Calculated properties

Formula, Symmetry, Functional, Remark, Total magnetization per formula unit [μ_B]
Ta4BeSi3As4, P-4m2, r²SCAN, -, 0.00
Co3Si2Th, P6/mmm, r²SCAN, the magnetic order is undecided, 0.00
CuScSe2, P3m1, HSE06+D3, -, 0.00
NiSb2, Pnnm, r²SCAN, -, 0.00
FeMgPd6, P4/mmm, r²SCAN, -, 4.69
VOF, R-3, GGA-PBEsol, another spin order may be lower, 2.00
MgZnSnO4, I-42d, r²SCAN, -, 0.00
NiSiW, P3m1, r²SCAN, the magnetic order is undecided, 0.4
GdO2, Fm-3m, PBEsol+SOC, another spin order may be lower, 5.96
H6K3O6Rh, R-3c, r²SCAN+rVV10, -, 0.00
Nb2O8TaV, Cmm2, GGA-PBEsol, another spin order may be lower, 3.13
BiINdO4Sb, I4/mmm, HSE06, another spin order may be lower, 3.00